{"formula": "CuGaTeS", "sg": "Cc", "case": "N on Te's site, in the growth that favours it most", "xc": "r2SCAN with HSE06 band edges", "formation energy with the Fermi level at midgap [eV]": 2.15}